{"compound": "La2CuMnS5", "space_group": "Cmc21", "method": "DFT-r2SCAN", "nearest neighbours (Cu–S) [Å]": 2.27, "nearest neighbours (Mn–S) [Å]": 2.38, "nearest neighbours (La–S) [Å]": 2.90}
{"compound": "GeK₄Se₄", "space_group": "P-43n, No. 218", "system": "point defect Br_Se, lattice site 24i, frac. coords [0.1, 0.35, 0.61]", "method": "r2SCAN+rVV10 with HSE06 band edges", "zero phonon line (hole capture at charge 0) [eV]": 1.62, "relaxation energy (hole capture at charge 0) [eV]": 0.86, "mean phonon energy (hole capture at charge 0) [meV]": 19, "lower bound on the Huang Rhys factor (hole capture at charge 0)": 44.8, "classical barrier to nonradiative capture (hole capture at charge 0) [eV]": 0.17, "emission peak if radiative (hole capture at charge 0) [eV]": 0.76}
{"compound": "B3 BeSe", "system": "point defect C_Be, substitution level 1/27", "method": "DFT-PBEsol", "substitution energy [eV]": 6.29}
{"compound": "Ge₅Mg₁₄O₂₄", "space_group": "Pbam, No. 55", "system": "point defect Vac_O[0] (site 3 of 9), periodic cell with 86 atoms", "method": "DFT-r2SCAN", "remark": "doubtful: the result may have an error that comes from the set-up or the analysis", "mean outward shift of the defect site's first shell of neighbours [Å]": -0.192}
{"compound": "AgBaO₅Pu", "space_group": "C2/c, No. 15", "method": "r2SCAN+U", "nearest neighbours (Pu–O) [Å]": 1.87, "nearest neighbours (Ag–O) [Å]": 2.16, "nearest neighbours (Ba–O) [Å]": 2.66}
{"compound": "Bi₂Cl₉Fr₃", "space_group": "P-3m1, No. 164", "method": "r2SCAN+rVV10", "energy of formation [eV/atom]": -1.77}
{"compound": "AsCS₂Y₄", "space_group": "I4/mmm, No. 139", "method": "DFT-r2SCAN", "field gradient Vzz (S) [×10²¹ V/m²]": -1.83, "field gradient's asymmetry (S)": 0.00, "quadrupole coupling size (S) [MHz]": 3.08, "highest NQR line (S) [MHz]": 1.54}
{"compound": "Au₃Ga₄PdSr₂", "space_group": "P-4m2, No. 115", "method": "DFT-r2SCAN", "energy of formation [eV/atom]": -0.68}
{"compound": "Ag₁₄PdPt", "space_group": "Amm2, No. 38", "system": "point defect Vac_Ag[0] (site 4 of 7), periodic cell with 32 atoms", "method": "HSE03", "density of states within about 0.4 eV of the Fermi level [states/eV per atom]": 0.264}
{"compound": "BBaSe₃", "space_group": "C2/m, No. 12", "method": "r2SCAN+rVV10", "permittivity at 633 nm (ε1)": 1.9, "permittivity at 633 nm (ε2)": 0.46}
{"compound": "Al₃C₃Mo₂Sc₄", "space_group": "C2/c, No. 15", "method": "DFT-r2SCAN", "states at the Fermi level per eV per atom of its element (Sc 3d)": 0.46, "states at the Fermi level per eV per atom of its element (Mo 4d)": 0.74, "states at the Fermi level per eV per atom of its element (Al 3p)": 0.30, "states at the Fermi level per eV per atom of its element (C 2p)": 0.13}
{"compound": "delafossite AgLuO₂", "method": "DFT-r2SCAN", "density [g/cm³]": 8.38, "energy above competing phases [meV/atom]": -4, "cohesive energy [eV/atom]": 5.69}